First-principles data

Within PBEsol, hexagonal manganese carbodiimide (MnCN2) (space group P6_3/mmc) (remark: not the ground state) is found to have a cell volume V of 89.00 Å³ and a number of atoms in the cell of 8.
Within HSE06, In2S3 (space group R-3c) is found to have a cell volume V (hexagonal axes) of 663.3 Å³ and a number of formula units Z of 6.
anti-CdI2-type tantalum hemicarbide was studied in PBEsol, where its cell volume V equals 40.83 Å³ and its number of atoms in the cell equals 3.
Within r²SCAN, Au9InSn2 (space group P4/mmm) is found to have a cell volume V of 226.0 Å³ and a number of formula units Z of 1.
Within r²SCAN, tetragonal LaY2Li2Ag (space group I4mm) is found to have a cell volume V of 626.9 Å³ and a number of formula units Z of 4.
Within vdW-DF3-opt1, tetragonal LaRhAl4Si2 (space group P4/mmm) is found to have a cell volume V (8 atoms) of 144.2 Å³ and a volume per atom of 18.02 Å³.
tetragonal RbAgBr2 (space group P4/nmm) was studied in PBEsol+D3(BJ), where its cell volume V (Z = 2) equals 245.3 Å³ and its volume per atom equals 30.67 Å³.
LiCuH (space group P4/mmm) was studied in BEEF-vdW, where its cell volume V equals 28.77 Å³ and its number of atoms in the cell equals 3.